At the r²SCAN level, monoclinic Sm2O6S (space group C2/c) (remark: 4f moments left out) shows a magnetic moment of 0.00 μB/formula unit.

At the r²SCAN level, monoclinic Sc3C2S2 (space group C2/m) shows a magnetic moment of 0.00 μB/formula unit.

According to vdW-DF-cx+SOC, Na2MnH6 (space group Fm-3m) (remark: another spin order may be lower) has a magnetic moment of 3.00 μB/formula unit.

According to r2SCAN+rVV10, CoO(OH) (space group R3m) has a magnetic moment of 0.00 μB/formula unit.

According to r²SCAN, orthorhombic Al3InMn4 (space group Pmmm) has a magnetic moment of 0.00 μB/formula unit.

At the r2SCAN+rVV10 level, monoclinic LuLiBr4 (space group P2/c) shows a magnetic moment of 0.00 μB/formula unit.

According to GGA-PBEsol, trigonal Nb2CH2 (space group P-3m1) has a magnetic moment of 0.00 μB/formula unit.

At the r²SCAN level, LiNbOF4 (space group C2) shows a magnetic moment of 0.00 μB/formula unit.

At the r²SCAN level, cubic ThBeO3 (space group Pm-3m) shows a magnetic moment of 0.00 μB/formula unit.

At the vdW-DF3-opt2 level, A15 IrCr3 (remark: in its own antiferromagnetic order) shows a magnetic moment of 0.00 μB/formula unit.

At the r²SCAN level, BaCoNi4As3 (space group Cmcm) shows a magnetic moment of 0.00 μB/formula unit.

According to r²SCAN, orthorhombic CoMnCsF5 (space group Imma) (remark: another spin order may be lower) has a magnetic moment of 2.0 μB/formula unit.

At the HSE06 level, monoclinic Mg3Se2S (space group Cc) shows a magnetic moment of 0.00 μB/formula unit.

According to r²SCAN, Ca3MgSi2O8 (space group P21/c) has a magnetic moment of 0.00 μB/formula unit.

According to r2SCAN+rVV10, FrRuCl6 (space group R-3m) has a magnetic moment of 0.00 μB/formula unit.

At the r²SCAN level, orthorhombic ScMgCsF6 (space group Imma) shows a magnetic moment of 0.00 μB/formula unit.